## (110) Ag$_3$Se$_4$Ta surface (P$\bar{4}$3m)
band alignment in G0W0 (on r2SCAN's bands) results
surface IP (G0W0): 5.66 eV
surface one-shot GW electron affinity at the most stable facet: 3.05 eV

## TlSbO3 (R-3), (0001) surface
band alignment in G0W0 (on r2SCAN's bands) results
surface IP (G0W0): 6.52 eV
surface one-shot GW electron affinity at the most stable facet: 2.41 eV

## (10$\bar{1}$0) AuGaO$_2$ surface (P6$_3$/mmc)
band alignment in G0W0 (on r2SCAN's bands) results
surface IP (G0W0): 6.01 eV
surface one-shot GW electron affinity at the most stable facet: 4.73 eV

## (001) OZn surface (P4/nmm)
band alignment in G0W0 (on r2SCAN's bands) results
surface IP (G0W0): 7.49 eV
surface one-shot GW electron affinity at the most stable facet: 4.98 eV
measured: OZn (P63mc): surface ionisation energy = 7.47 eV, surface electron affinity = 4.3 eV (n-type)